Pd2HfMg [Fm-3m]; r²SCAN; conventional cell volume: 270.5 Å³; number of atoms in the cell: 16; volume per atom: 16.90 Å³
Ti3YSr4O12 [Im-3m]; r²SCAN; unit-cell volume: 520.4 Å³; number of formula units Z: 2; volume per atom: 13.01 Å³
omega-zirconium [P6/mmm]; r²SCAN; unit cell volume (3 atoms): 69.42 Å³
W2Cs3Cl9 [R3m]; GGA-PBE; unit cell volume (hexagonal axes, 42 atoms): 1329 Å³
ordered GeS0.25Se0.5Te0.25 [R3m]; r²SCAN; unit cell volume (hexagonal axes): 580.0 Å³; number of atoms in the cell: 24
IrAlF6 [R-3]; r²SCAN; cell volume (hexagonal axes): 271.1 Å³; number of formula units Z: 3; volume per atom: 11.30 Å³
CoY2Br2 [P2_1/m]; r²SCAN+rVV10; unit cell volume: 271.7 Å³; number of formula units Z: 2
C9H9N3O2S2 [P-1]; r²SCAN+rVV10; unit cell volume: 509.0 Å³; number of atoms in the cell: 50
Al3Os4Si [P4/mmm]; GGA-PBEsol; unit cell volume: 105.4 Å³; number of formula units Z: 1
AlRhBr6 [C2]; r²SCAN+D3(BJ); cell volume (Z = 2): 425.0 Å³
SnZr2Y [Fm-3m]; r²SCAN; unit cell volume: 375.7 Å³; number of atoms in the cell: 16; volume per atom: 23.48 Å³
Ge2SiN4 [Pm]; DFT-LDA; cell volume (Z = 2): 160.8 Å³
BiZn3CdSb7 [P2_1]; r²SCAN+rVV10; unit cell volume (Z = 2): 773.8 Å³
ordered NbHfGe0.5Si0.5 [P4mm]; GGA-PBEsol; unit cell volume: 104.7 Å³; number of atoms in the cell: 6
Th3Si2 [P4/mbm]; DFT-LDA; unit cell volume (10 atoms): 242.9 Å³; volume per atom: 24.29 Å³
Mg2ZnP2 [P3m1]; r²SCAN; cell volume V: 91.50 Å³; number of atoms in the cell: 5; volume per atom: 18.30 Å³